Simulation summary

## Hf2NbC3 (P-3m1, no. 164)
DFT (LDA) results
mean density of states in a window of roughly ±0.2 eV centred on E_F: 0.266 states/eV per atom

## ordered LaNiSb0.5As0.5(0001) surface (P-6m2, no. 187), top layer NiSb, then La and, on the other side, top layer La, then NiAs
DFT (r2SCAN) results
surface energy γ̄ (mean of top and bottom surfaces): 1.44 J m-2
mean tensile surface stress τ (in-plane average): 1.8 N/m

## I4mm BaSrTi2O6(100) [perovskite (110)] on Fd-3m Ge(110), fit 2
r²SCAN+rVV10 results
work of separation: 1.13 J m-2
minimum distance across the interface d_min: 1.90 Å
interface dipole potential step ΔV: -1.39 eV

## YBiTe3 (P21/m, no. 11)
r²SCAN+rVV10 results
rate of change of the band gap with pressure: -65.7 meV/GPa
computed dE_g/d ln V: 1.82 eV
bulk modulus of elasticity: 27.6 GPa

## As2OS2 (P-1)
phonons at Γ and the response to a field (r²SCAN+rVV10) results
static dielectric constant ε_s (AMSET input): 20.3
effective polar optical phonon energy: 33 meV

## hexagonal WO3 (P6/mmm)
hybrid DFT (HSE06) results
computed minimum vertical gap between the valence and conduction bands: 2.52 eV
lab value: WO3 (P21/c): smallest direct gap 3.5 eV (direct optical gap, photoelectrochemical)

## SnF2 (P-3m1)
r²SCAN+rVV10 results
energy above the convex hull: 111 meV/atom
cohesive energy per atom: 4.08 eV per atom
density ρ: 4.95 g/cm3
E_form (SOC): -2.323 eV per atom
lab value: SnF2 (C2/c): cohesive energy 3.81 eV per atom (heats of formation); SnF2 (monoclinic, C2/c): density 4.875 g/cm³ (single crystal, 293 K, X-ray), formation enthalpy -649 kJ/mol

## Ga2Al4O9 (P3c1), neutral O vacancy, O-rich
hybrid DFT (HSE06) results
defect formation enthalpy ΔH_f: 5.62 eV